{"compound": "monoclinic Y3Cu2Zn4", "space_group": "C2/m", "method": "r2SCAN meta-GGA", "remark": "metallic, and in good metals electrons carry most of the heat", "B/G": 2.63, "longitudinal sound velocity [km/s]": 4.23, "transverse speed of sound [km/s]": 2.13, "Debye-averaged speed of sound [km/s]": 2.39, "Debye characteristic temperature [K]": 264, "minimum lattice contribution to the thermal conductivity [W/(m·K)]": 0.65}
{"compound": "monoclinic Sr6As3N", "space_group": "P21/c", "method": "r2SCAN+rVV10", "B/G": 2.06, "longitudinal sound velocity [km/s]": 4.10, "transverse speed of sound [km/s]": 2.22, "Debye-averaged speed of sound [km/s]": 2.48, "Debye characteristic temperature [K]": 237, "minimum lattice contribution to the thermal conductivity [W/(m·K)]": 0.49}
{"compound": "monoclinic Zr5Zn", "space_group": "C2/m", "method": "r2SCAN meta-GGA", "remark": "metallic, and in good metals electrons carry most of the heat", "B/G": 2.70, "longitudinal sound velocity [km/s]": 4.57, "transverse speed of sound [km/s]": 2.27, "Debye-averaged speed of sound [km/s]": 2.55, "Debye characteristic temperature [K]": 274, "minimum lattice contribution to the thermal conductivity [W/(m·K)]": 0.66}
{"compound": "monoclinic La2MnFeO6", "space_group": "C2/m", "method": "r2SCAN+U", "B/G": 2.31, "longitudinal sound velocity [km/s]": 6.27, "transverse speed of sound [km/s]": 3.29, "Debye-averaged speed of sound [km/s]": 3.68, "Debye characteristic temperature [K]": 475, "minimum lattice contribution to the thermal conductivity [W/(m·K)]": 1.3}
{"compound": "tetragonal LaMnCuC", "space_group": "P4/nmm", "method": "r2SCAN meta-GGA", "remark": "metallic, and in good metals electrons carry most of the heat", "B/G": 2.44, "longitudinal sound velocity [km/s]": 4.53, "transverse speed of sound [km/s]": 2.33, "Debye-averaged speed of sound [km/s]": 2.61, "Debye characteristic temperature [K]": 310, "minimum lattice contribution to the thermal conductivity [W/(m·K)]": 0.81}
{"compound": "MgRhAu", "space_group": "Cm", "method": "r2SCAN meta-GGA", "remark": "metallic, and in good metals electrons carry most of the heat", "B/G": 2.80, "longitudinal sound velocity [km/s]": 4.29, "transverse speed of sound [km/s]": 2.11, "Debye-averaged speed of sound [km/s]": 2.37, "Debye characteristic temperature [K]": 281, "minimum lattice contribution to the thermal conductivity [W/(m·K)]": 0.75}
{"compound": "Y5Ir2Sb", "space_group": "I4/mcm", "method": "r2SCAN meta-GGA", "remark": "metallic, and in good metals electrons carry most of the heat", "B/G": 2.82, "longitudinal sound velocity [km/s]": 3.62, "transverse speed of sound [km/s]": 1.77, "Debye-averaged speed of sound [km/s]": 1.99, "Debye characteristic temperature [K]": 202, "minimum lattice contribution to the thermal conductivity [W/(m·K)]": 0.46}
{"compound": "monoclinic La2ZnIn2", "space_group": "C2/m", "method": "r2SCAN meta-GGA", "remark": "metallic, and in good metals electrons carry most of the heat", "B/G": 1.72, "longitudinal sound velocity [km/s]": 3.78, "transverse speed of sound [km/s]": 2.16, "Debye-averaged speed of sound [km/s]": 2.40, "Debye characteristic temperature [K]": 234, "minimum lattice contribution to the thermal conductivity [W/(m·K)]": 0.48}
{"compound": "monoclinic Cu3SnO4", "space_group": "Cm", "method": "r2SCAN meta-GGA", "remark": "metallic, and in good metals electrons carry most of the heat", "B/G": 2.95, "longitudinal sound velocity [km/s]": 4.13, "transverse speed of sound [km/s]": 2.00, "Debye-averaged speed of sound [km/s]": 2.24, "Debye characteristic temperature [K]": 287, "minimum lattice contribution to the thermal conductivity [W/(m·K)]": 0.83}
{"compound": "orthorhombic Y3RuRh2", "space_group": "Cmmm", "method": "r2SCAN meta-GGA", "remark": "metallic, and in good metals electrons carry most of the heat", "B/G": 2.51, "longitudinal sound velocity [km/s]": 4.75, "transverse speed of sound [km/s]": 2.42, "Debye-averaged speed of sound [km/s]": 2.72, "Debye characteristic temperature [K]": 299, "minimum lattice contribution to the thermal conductivity [W/(m·K)]": 0.73}
{"compound": "tetragonal Y4MgIn3", "space_group": "I4/mmm", "method": "r2SCAN meta-GGA", "remark": "metallic, and in good metals electrons carry most of the heat", "B/G": 2.02, "longitudinal sound velocity [km/s]": 4.13, "transverse speed of sound [km/s]": 2.25, "Debye-averaged speed of sound [km/s]": 2.51, "Debye characteristic temperature [K]": 251, "minimum lattice contribution to the thermal conductivity [W/(m·K)]": 0.54}
{"compound": "La3AuS6", "space_group": "P-1", "method": "r2SCAN+rVV10", "B/G": 3.02, "longitudinal sound velocity [km/s]": 4.07, "transverse speed of sound [km/s]": 1.95, "Debye-averaged speed of sound [km/s]": 2.19, "Debye characteristic temperature [K]": 222, "minimum lattice contribution to the thermal conductivity [W/(m·K)]": 0.51}
{"compound": "tetragonal Co2Ni3Cu", "space_group": "P4/mmm", "method": "r2SCAN meta-GGA", "remark": "metallic, and in good metals electrons carry most of the heat", "B/G": 2.43, "longitudinal sound velocity [km/s]": 5.95, "transverse speed of sound [km/s]": 3.07, "Debye-averaged speed of sound [km/s]": 3.44, "Debye characteristic temperature [K]": 464, "minimum lattice contribution to the thermal conductivity [W/(m·K)]": 1.4}
{"compound": "trigonal Sr2Ni3CuGe2", "space_group": "P3m1", "method": "r2SCAN meta-GGA", "remark": "metallic, and in good metals electrons carry most of the heat", "B/G": 2.14, "longitudinal sound velocity [km/s]": 4.55, "transverse speed of sound [km/s]": 2.44, "Debye-averaged speed of sound [km/s]": 2.72, "Debye characteristic temperature [K]": 302, "minimum lattice contribution to the thermal conductivity [W/(m·K)]": 0.73}
{"compound": "vacancy-ordered double perovskite Rb2TeBr6", "method": "r2SCAN+rVV10", "B/G": 1.94, "longitudinal sound velocity [km/s]": 2.59, "transverse speed of sound [km/s]": 1.43, "Debye-averaged speed of sound [km/s]": 1.60, "Debye characteristic temperature [K]": 147, "minimum lattice contribution to the thermal conductivity [W/(m·K)]": 0.29}
{"compound": "tetragonal PbHg2S2I2", "space_group": "P4/mbm", "method": "r2SCAN+rVV10", "B/G": 2.62, "longitudinal sound velocity [km/s]": 2.64, "transverse speed of sound [km/s]": 1.33, "Debye-averaged speed of sound [km/s]": 1.49, "Debye characteristic temperature [K]": 142, "minimum lattice contribution to the thermal conductivity [W/(m·K)]": 0.30}